DFT results

Formula, Symmetry, Functional, Excess of the least direct gap over the band gap by HSE06 with spin-orbit coupling [eV], Narrowing of HSE06's band gap by spin-orbit coupling [eV]
monoclinic As3Be2PSi2, C2, HSE06 with spin-orbit coupling, 0.07, 0.08
SbP, Cmc21, HSE06 with spin-orbit coupling, 0.16, 0.00